Crystal & Symmetry & Theory & Result \\
\hline
orthorhombic ReMo$_{2}$TiS$_{8}$ & Pmm2 & PBE+D3(BJ) & cell volume (12 atoms) 205.3 Å³; volume per atom 17.11 Å³ \\
orthorhombic Pt$_{3}$Sr$_{2}$ & Immm & r²SCAN & cell volume (10 atoms) 230.6 Å³ \\